Simulation summary

h-boron nitride, carbon atom occupying a nitrogen lattice site (C_N) by the study of a defect (r2SCAN+rVV10, against HSE06's band edges) => defect formation energy at mid-gap under the most favorable growth conditions 1.56 eV
Al2AsP in P-4m2, interstitial fluorine (F_i) by the study of a defect (r2SCAN, against HSE06's band edges) => defect formation energy at mid-gap under the most favorable growth conditions 1.89 eV, interstitial formation energy at mid-gap (elemental reference) -2.85 eV